Computed values

| compound | space group | theory | result |
|---|---|---|---|
| Al4SnSe7 | Pc | r2SCAN+rVV10 | unit cell volume (24 atoms) 634.3 Å³ |
| Ag5PO4F2 | Amm2 | HSE06 | unit cell volume 349.1 Å³; number of formula units Z 2; volume per atom 14.55 Å³ |
| LiIr | P-6m2 | r²SCAN | unit cell volume (2 atoms) 26.53 Å³ |
| Al3BP2As2 | Pmm2 | PBEsol | unit cell volume (Z = 1) 153.6 Å³; volume per atom 19.20 Å³ |